{"compound": "GaAlSb2", "space_group": "R3m", "method": "PBE", "volume of the conventional unit cell (hexagonal axes) [Å³]": 359.9, "number of formula units Z": 3, "volume per atom [Å³]": 29.99}
{"compound": "Ag6In2H", "space_group": "Fm-3m, no. 225", "method": "r²SCAN", "unit cell volume [Å³]": 601.6, "number of atoms in the cell": 36, "volume per atom [Å³]": 16.71}
{"compound": "Al6P3As2Sb", "space_group": "Cm, no. 8", "method": "PBEsol+D3", "conventional cell volume (24 atoms) [Å³]": 539.3, "volume per atom [Å³]": 22.47}
{"compound": "VGe", "space_group": "Cmcm, no. 63", "method": "r²SCAN", "unit-cell volume [Å³]": 354.5, "number of atoms in the cell": 24}
{"compound": "HfWTc2", "space_group": "Fm-3m, no. 225", "method": "r²SCAN", "unit-cell volume [Å³]": 255.5, "number of atoms in the cell": 16}
{"compound": "SnGe", "space_group": "I-4m2, no. 119", "method": "MACE-MPA-0 (machine-learned potential)", "unit-cell volume [Å³]": 113.9, "number of formula units Z": 2}
{"compound": "Mo2PtNi", "space_group": "Pmmm", "method": "r²SCAN", "unit cell volume [Å³]": 56.61, "number of atoms in the cell": 4, "volume per atom [Å³]": 14.15}
{"compound": "zinc-blende ZnS", "method": "PBEsol", "cell volume [Å³]": 153.7, "number of atoms in the cell": 8}
{"compound": "BaCu2ThSe4", "space_group": "P-3m1, no. 164", "method": "r2SCAN+rVV10", "conventional cell volume (Z = 1) [Å³]": 207.8}
{"compound": "CaF2", "space_group": "Pnma", "method": "PET-MAD-S 1.6+D3(BJ) (machine-learned potential)", "volume of the conventional unit cell [Å³]": 145.8, "number of atoms in the cell": 12}
{"compound": "InGa3N4", "space_group": "Pmm2, no. 25", "method": "r²SCAN", "unit-cell volume [Å³]": 98.62, "number of formula units Z": 1}
{"compound": "Ag2In", "space_group": "Cm, no. 8", "method": "r²SCAN", "volume of the unit cell (Z = 4) [Å³]": 229.2, "volume per atom [Å³]": 19.10}